{"compound": "ZrPdAuTl", "space_group": "#216", "method": "DFT (r2SCAN)", "unit-cell volume (16 atoms) [Å³]": 305.0}
{"compound": "Hf₂GaAl", "space_group": "#65", "method": "PET-OMAD-S (machine-learned potential)", "unit-cell volume [Å³]": 144.9, "number of formula units Z": 2}
{"compound": "TiCo₃P₂", "space_group": "#12", "method": "DFT (r2SCAN)", "unit-cell volume [Å³]": 415.4, "number of formula units Z": 6, "volume per atom [Å³]": 11.54}
{"compound": "TaCr₄NbC₆", "space_group": "#47", "method": "PET-OMat-S (machine-learned potential)", "unit-cell volume [Å³]": 116.8, "number of atoms in the cell": 12}
{"compound": "B20 CoSi", "method": "MACE-MPA-0 (machine-learned potential)", "unit-cell volume [Å³]": 85.90, "number of formula units Z": 4}
{"compound": "CuPt", "space_group": "#123", "method": "HISS", "unit-cell volume [Å³]": 27.13, "number of atoms in the cell": 2, "volume per atom [Å³]": 13.56}
{"compound": "Fe3In2Si3", "space_group": "P-1", "method": "DFT (PBEsol)", "unit-cell volume (Z = 2) [Å³]": 219.4}
{"compound": "Hf2Pt2S3Se5", "space_group": "P3m1", "method": "PET-MAD-S 1.6+D3(BJ) (machine-learned potential)", "unit-cell volume [Å³]": 265.4, "number of formula units Z": 1, "volume per atom [Å³]": 22.12}
{"compound": "Ta₂NbC₃", "space_group": "#187", "method": "PET-MAD-S 1.6 (machine-learned potential)", "unit-cell volume (Z = 2) [Å³]": 156.5, "volume per atom [Å³]": 13.04}
{"compound": "CsFe₂Te₂", "space_group": "#65", "method": "DFT (r2SCAN)", "unit-cell volume (20 atoms) [Å³]": 583.0}
{"compound": "ThPaV₂O₈", "space_group": "#82", "method": "r²SCAN+U", "unit-cell volume (24 atoms) [Å³]": 301.7}
{"compound": "Sc₈AlInSe₂S₄", "space_group": "#12", "method": "hybrid DFT (HSE06)", "unit-cell volume [Å³]": 627.5, "number of formula units Z": 2}
{"compound": "Ir2Zn", "space_group": "P-3m1", "method": "r²SCAN+rVV10", "unit-cell volume (3 atoms) [Å³]": 41.52, "volume per atom [Å³]": 13.84}
{"compound": "SrCaSeTe", "space_group": "#160", "method": "DFT (PBEsol)", "unit-cell volume (hexagonal axes) [Å³]": 364.6, "number of formula units Z": 3}
{"compound": "CuRuO₂", "space_group": "#11", "method": "DFT (r2SCAN)", "unit-cell volume (8 atoms) [Å³]": 90.64}
{"compound": "CrCl₂", "space_group": "#58", "method": "r²SCAN+U", "unit-cell volume [Å³]": 140.8, "number of formula units Z": 2}
{"compound": "W", "space_group": "#229", "method": "EAM (force field)", "unit-cell volume [Å³]": 31.70, "number of atoms in the cell": 2}
{"compound": "Ta₂NbN₃", "space_group": "#44", "method": "PET-MAD-S 1.6 (machine-learned potential)", "unit-cell volume (Z = 4) [Å³]": 258.8}
{"compound": "Ca₂ZnWO₆", "space_group": "#14", "method": "DFT (r2SCAN)", "unit-cell volume (Z = 2) [Å³]": 233.0}
{"compound": "CsNaCu₂Se₂", "space_group": "#164", "method": "DFT (r2SCAN)", "unit-cell volume (6 atoms) [Å³]": 143.6}
{"compound": "K₂SO₄", "space_group": "#36", "method": "DFT (PBE)", "unit-cell volume (Z = 4) [Å³]": 501.5, "volume per atom [Å³]": 17.91}
{"compound": "In4Sn4Bi", "space_group": "I4/mmm", "method": "DFT (r2SCAN)", "unit-cell volume [Å³]": 495.9, "number of formula units Z": 2}
{"compound": "Ca4MgCdPd4", "space_group": "C2/m", "method": "hybrid DFT (HSE06)", "unit-cell volume [Å³]": 461.8, "number of formula units Z": 2}
{"compound": "BaPt₂Zn₃", "space_group": "#12", "method": "DFT (r2SCAN)", "unit-cell volume (Z = 4) [Å³]": 491.5, "volume per atom [Å³]": 20.48}